DFT results

rVV10 run on Mo3Se2S2Te2 (space group Cm, no. 8) finished: unit-cell volume (Z = 2) = 395.9 Å³